Simulation summary

1. orthorhombic molybdenum(VI) fluoride: PET-OMat-S+D3(BJ) (machine-learned potential) unit-cell volume 417.0 Å³, number of formula units Z 4
2. SiGe (space group P-6m2): GFN1-xTB (tight binding) unit-cell volume 92.71 Å³, number of atoms in the cell 4, volume per atom 23.18 Å³
3. BaCd<sub>2</sub>AgZn (space group Fmm2): MACE-MPA-0 (machine-learned potential) unit-cell volume (Z = 4) 532.6 Å³, volume per atom 26.63 Å³
4. Mg5Ag4Cu (space group P4/mmm): DFT-r2SCAN unit-cell volume 174.4 Å³, number of atoms in the cell 10, volume per atom 17.44 Å³
5. Al<sub>5</sub>In<sub>3</sub>P<sub>4</sub>As<sub>2</sub>Sb<sub>2</sub> (space group Cm): PET-OMAD-S (machine-learned potential) unit-cell volume 795.7 Å³, number of atoms in the cell 32, volume per atom 24.87 Å³
6. zinc-blende indium monophosphide: vdW-DF-C09 unit-cell volume (8 atoms) 207.7 Å³
7. ordered Cd<sub>0.125</sub>Zn<sub>0.875</sub>S (space group P3m1): MACE-MPA-0 (machine-learned potential) unit-cell volume (16 atoms) 335.2 Å³
8. Zr<sub>4</sub>TaNb<sub>4</sub>V<sub>3</sub>N<sub>4</sub> (space group I4mm): SevenNet-l3i5 (machine-learned potential) unit-cell volume (32 atoms) 473.7 Å³, volume per atom 14.80 Å³
9. Tm2Mn2Ge3Si (space group Immm): DFT-PBE unit-cell volume (32 atoms) 577.9 Å³
10. ordered Cd<sub>0.5</sub>Zn<sub>0.5</sub>Te (space group I-42d): DFT-r2SCAN unit-cell volume 507.2 Å³, number of atoms in the cell 16
11. SrAg2GaSn (space group Imm2): PET-OMAD-S (machine-learned potential) unit-cell volume (10 atoms) 226.8 Å³, volume per atom 22.68 Å³
12. Ni6O7 (space group P-1): r2SCAN+U unit-cell volume (Z = 2) 248.0 Å³
13. BeCd3Te3Se (space group R3m): Hartree-Fock+SOC unit-cell volume (hexagonal axes) 782.3 Å³, number of formula units Z 3
14. Mg5RhZn (space group P4/mmm): DFT-r2SCAN unit-cell volume (7 atoms) 136.6 Å³
15. Al<sub>2</sub>PCl (space group R-3m): PET-OMat-S (machine-learned potential) unit-cell volume (hexagonal axes, Z = 3) 237.1 Å³
16. ordered CdS<sub>0.5</sub>Se<sub>0.5</sub> (space group P3m1): DFT-r2SCAN unit-cell volume (8 atoms) 217.3 Å³
17. germanium monoarsenide (space group P4/mmm): DFT-PBEsol unit-cell volume 38.67 Å³, number of atoms in the cell 2, volume per atom 19.33 Å³
18. La<sub>8</sub>Al<sub>2</sub>Ge (space group C2/m): MACE-MPA-0 (machine-learned potential) unit-cell volume 682.6 Å³, number of formula units Z 2
19. ordered Sc<sub>0.75</sub>Ga<sub>0.25</sub>N (space group C2/m): SevenNet-0 (machine-learned potential) unit-cell volume (16 atoms) 177.6 Å³
20. Sc<sub>4</sub>PdAg<sub>2</sub>Ga (space group R-3m): DFT-r2SCAN unit-cell volume (hexagonal axes, Z = 3) 458.6 Å³, volume per atom 19.11 Å³
21. indium monobismuthide (space group P4<sub>2</sub>/mnm): DFT-r2SCAN unit-cell volume (8 atoms) 326.3 Å³
22. Cu<sub>7</sub>Ge (space group Fm-3m): r2SCAN+SOC unit-cell volume (Z = 4) 379.8 Å³
23. Mo3Pt12Al (space group P4/mmm): PET-OMat-S (machine-learned potential) unit-cell volume (Z = 1) 247.5 Å³, volume per atom 15.47 Å³
24. CsK<sub>3</sub>S<sub>2</sub> (space group P-4m2): DFT-HSE06 unit-cell volume 223.1 Å³, number of formula units Z 1
25. PtNiGa<sub>2</sub> (space group P4/mmm): MACE-MPA-0 (machine-learned potential) (remark: doubtful: it relaxed to a cell whose proportions differ from the given one's by over 8%) unit-cell volume 55.52 Å³, number of atoms in the cell 4
26. WSnSe<sub>4</sub> (space group P3m1): DFT (LDA) unit-cell volume 132.6 Å³, number of formula units Z 1, volume per atom 22.11 Å³
27. C<sub>10</sub>H<sub>10</sub>N<sub>2</sub>O<sub>3</sub> (space group P2<sub>1</sub>): r2SCAN+rVV10 unit-cell volume (50 atoms) 460.5 Å³, volume per atom 9.210 Å³
28. PtPdFe<sub>2</sub> (space group C2/m): EAM (force field) unit-cell volume 102.9 Å³, number of atoms in the cell 8
29. Re2S2TeSe (space group Imm2): vdW-DF3-opt1 unit-cell volume (24 atoms) 479.8 Å³, volume per atom 19.99 Å³
30. Sc<sub>4</sub>PdAg<sub>2</sub>Al (space group R-3m): DFT-r2SCAN unit-cell volume (hexagonal axes, Z = 3) 463.4 Å³
31. elemental antimony (space group P4/mmm): DFT-PBE unit-cell volume (1 atom) 29.99 Å³
32. rutile-type tungsten(IV) oxide: PET-OMAD-S (machine-learned potential) unit-cell volume 65.88 Å³, number of atoms in the cell 6